| compound | symmetry | case | method | remark | result |
|---|---|---|---|---|---|
| D019 Mn$_{3}$Ga | P6$_{3}$/mmc, No. 194 | dilute S impurity | DFT (r2SCAN) | it replaces Mn | solution energy at the solubility limit 1.95 eV; ΔV 4.9 Å³ per solute atom |
| YNi2Ge2 | I4/mmm | dilute Bi solute | DFT (r2SCAN) | it replaces Ge | solution energy at the solubility limit 0.95 eV; ΔV 12.5 Å³ per solute atom |
| MoCoB | Pnma, No. 62 | dilute Si impurity | DFT (r2SCAN) | it replaces B | solution energy at the solubility limit 0.68 eV; ΔV 7.2 Å³ per solute atom |
| CoNiSi$_{4}$ | P4/mmm, No. 123 | dilute As impurity | DFT (r2SCAN) | it replaces Si | solution energy at the solubility limit 0.92 eV; ΔV 3.8 Å³ per solute atom |
| molybdenum ditelluride | P2$_{1}$/m, No. 11 | dilute Cu impurity | r2SCAN+rVV10 | it replaces Mo | solution energy at the solubility limit 1.30 eV; ΔV 3.4 Å³ per solute atom |
| B27 titanium monosilicide | - | dilute Ta impurity | DFT (r2SCAN) | it replaces Ti | solution energy at the solubility limit 0.04 eV; ΔV 0.4 Å³ per solute atom |
| hexagonal tantalum diboride | - | dilute C$_{B}$ | DFT (r2SCAN) | - | solution energy at the solubility limit 2.70 eV; ΔV -0.8 Å³ per solute atom; strongest solute–vacancy binding energy among neighboring sites 0.86 eV |